Simulation summary

RPBE+U gives O4SiSn (Cmmm, no. 65) a cell volume V of 125.0 Å³ and a number of formula units Z of 2.

rVV10 gives Ni2BrCl3 (P1) (remark: doubtful: it relaxed to a cell whose proportions differ from the given one's by over 8%) a unit cell volume of 129.5 Å³ and a number of formula units Z of 1.

PET-MAD-S 1.6+D3(BJ) (machine-learned potential) predicts that Kr (Im-3m, no. 229) has a unit cell volume (2 atoms) of 96.86 Å³.

PBEsol gives AlBaFTe2 (P4/mmm, no. 123) a volume of the conventional unit cell of 127.0 Å³ and a number of formula units Z of 1.